DFT results

formula, space group, functional, result
Ni5PdB6, Cm, HSE06 hybrid DFT, volume of the conventional unit cell (24 atoms) 217.5 Å³; volume per atom 9.061 Å³
monoclinic RuNi3Ge2Si2, "Pm, monoclinic", DFT (PBE), volume of the conventional unit cell (Z = 1) 107.5 Å³
monoclinic HfZrCoSi2, "C2/m, monoclinic", PET-OMat-S (machine-learned potential), volume of the conventional unit cell 316.2 Å³; number of atoms in the cell 20
tetragonal CoNi4Si10, "I4/m, tetragonal", SevenNet-l3i5 (machine-learned potential), volume of the conventional unit cell 395.7 Å³; number of formula units Z 2
tetragonal K2SrV4O12, "P4/nbm, tetragonal", r2SCAN+U, volume of the conventional unit cell 635.0 Å³; number of formula units Z 2; volume per atom 16.71 Å³
orthorhombic Sc3ReC4, "Immm, orthorhombic", r2SCAN+rVV10, volume of the conventional unit cell 184.8 Å³; number of formula units Z 2; volume per atom 11.55 Å³
Al, P6/mmm, r2SCAN meta-GGA, volume of the conventional unit cell 49.43 Å³; number of atoms in the cell 3; volume per atom 16.48 Å³
tetragonal Ca4Hf3O10, "I4/mmm, tetragonal", HSE06 hybrid DFT, volume of the conventional unit cell (34 atoms) 465.2 Å³